Calculated properties

Al<sub>2</sub>WTi<sub>2</sub> (C2/m), external pressure of 5 GPa
functional: r2SCAN
average volume per atom: 15.4 Å³ per atom

WVSe<sub>2</sub>S<sub>2</sub> (P-6m2)
functional: r2SCAN+U+rVV10 and HSE06
largest ω<sub>LO</sub> among the polar modes: 428 cm^-1